Computed values

[r²SCAN] CuZrF6 (P-1), at 300 K: ω at 50% κph accumulation (100 nm grains) = 61 cm^-1, ω at 90% κph accumulation (100 nm grains) = 237 cm^-1
[r²SCAN] Ba4O26Ti11 (P1), neutral Ba vacancy, Wyckoff position 1a at (0.49, 0.99, 1.0), Ba-rich limit: total magnetic moment change ΔM = 0.0 Bohr magnetons
[GGA-PBEsol] F3KPb (Pm-3m): bulk modulus K = 45 GPa
[r²SCAN] CoLaNi2 (R3m): local magnetic moment on La = -0.10 Bohr magnetons, local magnetic moment on Co = 1.72 Bohr magnetons